{"compound": "HfRb2I4Br2", "space_group": "No. 139", "method": "r2SCAN+rVV10", "unit cell volume (Z = 2) [Å³]": 699.8, "volume per atom [Å³]": 38.88}
{"compound": "PbMgB2O6", "space_group": "No. 148", "method": "HSE06+D3", "unit cell volume (hexagonal axes, Z = 3) [Å³]": 296.4}
{"compound": "MoLuC2", "space_group": "No. 194", "method": "DFT (r2SCAN)", "unit cell volume (Z = 2) [Å³]": 94.64, "volume per atom [Å³]": 11.83}
{"compound": "Al8NiTi2", "space_group": "No. 123", "method": "r2SCAN+SOC", "unit cell volume [Å³]": 168.4, "number of atoms in the cell": 11, "volume per atom [Å³]": 15.31}
{"compound": "RhAgTeO6", "space_group": "No. 163", "method": "DFT (r2SCAN)", "unit cell volume [Å³]": 221.8, "number of formula units Z": 2}
{"compound": "Na2AgUCl8", "space_group": "P2/m", "method": "r2SCAN+U", "unit cell volume [Å³]": 342.0, "number of formula units Z": 1}
{"compound": "Ti3C2", "space_group": "No. 12", "method": "DFT (r2SCAN)", "unit cell volume [Å³]": 241.4, "number of formula units Z": 4}
{"compound": "Nb4SiSb2", "space_group": "No. 140", "method": "r2SCAN+rVV10", "unit cell volume (28 atoms) [Å³]": 532.0}
{"compound": "ZrSSe", "space_group": "P-3m1", "method": "r2SCAN+D3(BJ)", "unit cell volume [Å³]": 144.5, "number of formula units Z": 2, "volume per atom [Å³]": 24.08}
{"compound": "Gd2H4S", "space_group": "No. 166", "method": "r2SCAN+rVV10", "unit cell volume (hexagonal axes, Z = 3) [Å³]": 256.4}
{"compound": "Al3CuAg", "space_group": "No. 164", "method": "SevenNet-l3i5 (machine-learned potential)", "unit cell volume (Z = 2) [Å³]": 169.1}
{"compound": "Al2AgTi", "space_group": "No. 123", "method": "DFT-PBEsol", "unit cell volume [Å³]": 62.85, "number of atoms in the cell": 4}
{"compound": "Ti3Se4Te2", "space_group": "P-3m1", "method": "rev-vdW-DF2", "unit cell volume [Å³]": 207.9, "number of atoms in the cell": 9}
{"compound": "ordered NaIn0.5Ga0.5S2", "space_group": "No. 82", "method": "PET-OMAD-S (machine-learned potential)", "unit cell volume [Å³]": 390.9, "number of atoms in the cell": 16}
{"compound": "Cd6S5Se", "space_group": "No. 25", "method": "DFT-PBEsol", "unit cell volume [Å³]": 302.9, "number of formula units Z": 1}
{"compound": "La4Cu5Sb8", "space_group": "P4mm", "method": "r2SCAN+rVV10", "unit cell volume (17 atoms) [Å³]": 405.5, "volume per atom [Å³]": 23.85}
{"compound": "In2SrSiSeS5", "space_group": "No. 144", "method": "HSE06+D3", "unit cell volume [Å³]": 706.8, "number of atoms in the cell": 30}
{"compound": "SnPt2Ir", "space_group": "No. 123", "method": "r2SCAN+rVV10", "unit cell volume (4 atoms) [Å³]": 63.15}
{"compound": "Mg2SnO4", "space_group": "C2/m", "method": "DFT-PBEsol", "unit cell volume (Z = 2) [Å³]": 160.0}
{"compound": "orthorhombic perovskite lanthanum indate", "method": "RPBE", "unit cell volume (Z = 4) [Å³]": 297.2}
{"compound": "La2CoSnO6", "space_group": "Fm-3m", "method": "PET-OMat-S (machine-learned potential)", "unit cell volume (40 atoms) [Å³]": 528.7}
{"compound": "RuW4Ta5", "space_group": "No. 123", "method": "hybrid DFT (HSE06)", "unit cell volume (10 atoms) [Å³]": 165.3}
{"compound": "Na6GeTe", "space_group": "P-6m2", "method": "DFT-PBE", "unit cell volume (8 atoms) [Å³]": 237.7}
{"compound": "Ga2Co4FeV", "space_group": "No. 141", "method": "DFT (r2SCAN)", "unit cell volume (32 atoms) [Å³]": 370.2}
{"compound": "CaPdH2", "space_group": "Pmma", "method": "DFT (r2SCAN)", "unit cell volume [Å³]": 96.88, "number of atoms in the cell": 8, "volume per atom [Å³]": 12.11}
{"compound": "GeIr2O6", "space_group": "No. 136", "method": "DFT (r2SCAN)", "unit cell volume [Å³]": 184.5, "number of atoms in the cell": 18}
{"compound": "La4RuAu", "space_group": "Cmmm", "method": "vdW-DF", "unit cell volume (Z = 2) [Å³]": 445.0, "volume per atom [Å³]": 37.08}
{"compound": "La3YAl4O12", "space_group": "Im-3m", "method": "DFT-PBEsol", "unit cell volume [Å³]": 421.2, "number of atoms in the cell": 40}
{"compound": "GaBa3O", "space_group": "No. 221", "method": "WC", "unit cell volume [Å³]": 153.8, "number of formula units Z": 1}
{"compound": "Ta2ScLaO8", "space_group": "No. 8", "method": "MACE-MPA-0 (machine-learned potential)", "unit cell volume [Å³]": 333.4, "number of atoms in the cell": 24}
{"compound": "InBAsSb", "space_group": "No. 25", "method": "DFT-PBE", "unit cell volume (8 atoms) [Å³]": 186.0, "volume per atom [Å³]": 23.25}
{"compound": "Er2Sr3O6", "space_group": "No. 167", "method": "hybrid DFT (HSE06)", "unit cell volume (hexagonal axes, Z = 6) [Å³]": 1034}